{"formula": "ordered LaIn0.5Al0.5", "sg": "Imm2", "xc": "r²SCAN", "hull distance [meV/atom]": 32, "energy of cohesion [eV atom⁻¹]": 3.99, "total DOS at the Fermi energy [per eV per atom]": 0.42, "bare electronic specific heat coefficient γ [mJ/(mol K²)]": 1.98, "mass per unit volume [g/cc]": 6.07}
{"formula": "TiTaN", "sg": "P4/nmm", "xc": "PBEsol+DMFT", "Sommerfeld coefficient [mJ/(mol K²)]": 2.751}
{"formula": "LaCrAsO", "sg": "P4/nmm", "xc": "r²SCAN", "Cv (T = 50 K) [J/(mol K)]": 25.6, "Cv (T = 100 K) [J/(mol K)]": 54.8, "Cv (T = 200 K) [J/(mol K)]": 81.2, "Cv (T = 298 K) [J/(mol K)]": 90.0, "Cv (T = 600 K) [J/(mol K)]": 97.2, "Cv (T = 1000 K) [J/(mol K)]": 98.8}
{"formula": "Ti5PdPt4", "sg": "P4/mmm", "xc": "r²SCAN", "hull distance [meV/atom]": 22, "energy of cohesion [eV atom⁻¹]": 5.93, "total DOS at the Fermi energy [per eV per atom]": 0.62, "bare electronic specific heat coefficient γ [mJ/(mol K²)]": 14.5, "mass per unit volume [g/cc]": 12.15, "formation energy with SOC [eV atom⁻¹]": -0.895}
{"formula": "La8AgAu2", "sg": "C2/m", "xc": "r²SCAN", "hull distance [meV/atom]": 11, "energy of cohesion [eV atom⁻¹]": 4.13, "total DOS at the Fermi energy [per eV per atom]": 0.88, "bare electronic specific heat coefficient γ [mJ/(mol K²)]": 22.8, "mass per unit volume [g/cc]": 7.68, "formation energy with SOC [eV atom⁻¹]": -0.398}
{"formula": "Nb2AlC MAX phase", "sg": "P63/mmc", "xc": "r2SCAN with the coupling to phonons", "r2SCAN Sommerfeld coefficient [mJ/(mol K²)]": 4.95, "measured": "Sommerfeld coefficient 6 mJ/(mol K²) (MAX phase, low-temperature heat capacity)"}
{"formula": "HfCoNiSi3", "sg": "R3m", "xc": "PBEsol+DMFT", "Sommerfeld coefficient [mJ/(mol K²)]": 4.956}
{"formula": "Ba2CoRhO6", "sg": "I4/mmm", "xc": "r2SCAN+U", "hull distance [meV/atom]": 29, "total DOS at the Fermi energy [per eV per atom]": 0.27, "bare electronic specific heat coefficient γ [mJ/(mol K²)]": 6.3, "mass per unit volume [g/cc]": 6.89}
{"formula": "La3AuGeSe7", "sg": "P63", "xc": "r2SCAN+rVV10", "S_vib(50 K) [J/(mol K)]": 68, "S_vib(100 K) [J/(mol K)]": 190, "S_vib(200 K) [J/(mol K)]": 365, "S_vib(298 K) [J/(mol K)]": 478, "S_vib(600 K) [J/(mol K)]": 682, "S_vib(1000 K) [J/(mol K)]": 834}
{"formula": "La2Pd6B", "sg": "P-3m1", "xc": "r²SCAN", "hull distance [meV/atom]": 51, "energy of cohesion [eV atom⁻¹]": 5.02, "total DOS at the Fermi energy [per eV per atom]": 0.23, "bare electronic specific heat coefficient γ [mJ/(mol K²)]": 4.86, "mass per unit volume [g/cc]": 9.64}
{"formula": "Ca2VO3(AsO4)", "sg": "Cm", "xc": "r²SCAN", "Cv (T = 50 K) [J/(mol K)]": 35, "Cv (T = 100 K) [J/(mol K)]": 92, "Cv (T = 200 K) [J/(mol K)]": 166, "Cv (T = 298 K) [J/(mol K)]": 204, "Cv (T = 600 K) [J/(mol K)]": 249, "Cv (T = 1000 K) [J/(mol K)]": 264}
{"formula": "HfZr2Ni4Ge4", "sg": "Immm", "case": "-1% strain applied along the [100] axis", "xc": "PBEsol+DMFT", "Sommerfeld coefficient [mJ/(mol K²)]": 11.88}